First-principles data

Task: estimate the r2SCAN+rVV10 result for Np₂BrCl₇ in P1.
Answer: conventional cell volume (10 atoms) 254.6 Å³

Task: estimate the r²SCAN result for La₂Rh₄BiAs₃ in P4̄m2.
Answer: conventional cell volume (10 atoms) 197.3 Å³

Q: What does r2SCAN+rVV10 give for Cu7Si in P-6m2?
A: The conventional cell volume is 90.88 Å³ and the number of atoms in the cell is 8.

Task: estimate the LDA result for Hf2O in P-3m1.
Answer: conventional cell volume 43.17 Å³ and number of formula units Z 1

Task: estimate the PBEsol result for CaLa2RhS5O in P1.
Answer: conventional cell volume 202.2 Å³, number of atoms in the cell 10 and volume per atom 20.22 Å³

Q: What does r²SCAN give for Sr₃Au₂O₄ in Pnma?
A: The conventional cell volume is 672.1 Å³ and the number of formula units Z is 4.

Q: What does r²SCAN give for Ba₂Sb₂O₅ in Pnma?
A: The conventional cell volume (Z = 4) is 754.2 Å³ and the volume per atom is 20.95 Å³.

Task: estimate the LDA result for KHF₂ in I4/mcm.
Answer: conventional cell volume 194.1 Å³ and number of formula units Z 4